[DFT-r2SCAN] orthorhombic mercury zinc sulfide (HgZnS2) (space group Pna21): V/N = 23 Å³/atom
[DFT-r2SCAN] tetragonal Sc-Ti-Al compound ScTiAl6 (space group P4/mmm): V/N = 16 Å³/atom
[DFT-r2SCAN] tetragonal Sc-Au compound Sc3Au5 (space group P4/mmm): V/N = 19 Å³/atom
[MACE-MPA-0 (machine-learned potential)] cubic silver copper bismuth antimonide (Ag4Cu4BiSb3) (space group P-43m): V/N = 21 Å³/atom
[DFT-r2SCAN] tetragonal neodymium platinum germanide (NdPt2Ge2) (space group P4/nmm): V/N = 19 Å³/atom
[DFT-HSE06] trigonal Co-Pd-Ag-In compound CoPdAg2In (space group P3m1): V/N = 19 Å³/atom
[DFT (LDA)] tetragonal In2PBi (space group I-42d): V/N = 30 Å³/atom
[DFT-PBEsol] CsCd4Bi3 (space group P4/mmm): V/N = 32 Å³/atom